DFT results

| crystal | symmetry | functional | result |
|---|---|---|---|
| Fm-3m SrF2(111) on Cmce KO(111) | - | r2SCAN+rVV10 | W_sep 0.18 J m-2; closest atomic contact across the interface 2.64 Å; interface dipole barrier 0.59 eV |
| BaSrY₄O₈ | Pmc2₁ | hybrid DFT (HSE06) | calculated direct gap E_g^dir 4.98 eV |
| CaHg₅In₂ | I4/mmm | DFT (r2SCAN) | average volume per atom 25.1 Å3/atom |
| TiNiAl₂ | P4/mmm | DFT (r2SCAN) | Ti 3d projected DOS at the Fermi level (states/eV per Ti atom) 0.95; Ni 3d projected DOS at the Fermi level (states/eV per Ni atom) 0.34; Al 3p projected DOS at the Fermi level (states/eV per Al atom) 0.17 |